Task: estimate the r²SCAN result for BiTa3(PO4)6 [R3].
Answer: convex hull distance ΔE_hull 0.0 meV atom⁻¹, atomisation energy per atom 5.94 eV per atom, density ρ 4.43 g/cm3 and ΔHf (incl. SOC) -2.554 eV per atom

Task: estimate the r2SCAN+rVV10 result for rhombohedral KDySe2 [R-3m, rhombohedral] (remark: 4f levels left out).
Answer: convex hull distance ΔE_hull 0.0 meV atom⁻¹ and density ρ 5.26 g/cm3

Task: estimate the r²SCAN result for triclinic K2B12F12·4H2O [P-1, triclinic].
Answer: convex hull distance ΔE_hull 241 meV atom⁻¹, atomisation energy per atom 4.77 eV per atom and density ρ 2.02 g/cm3

Q: What does r2SCAN+rVV10 give for monoclinic SrCaPb2Br8 [P2/m, monoclinic]?
A: The convex hull distance ΔE_hull is 43 meV atom⁻¹, the atomisation energy per atom is 3.52 eV per atom, the density ρ is 4.63 g/cm3 and the ΔHf (incl. SOC) is -1.615 eV per atom.